PBEsol predicts that MoTiC2 [#164] has a phonon-induced electrical resistivity parallel to the basal plane at 300 K of 58.23 micro-ohm cm, a phonon-limited electrical resistivity ρc at 300 K of 60.33 micro-ohm cm, an electron-phonon coupling constant λ of 0.797 and an electronic mean free path ℓ at 300 K of 2.353 nm.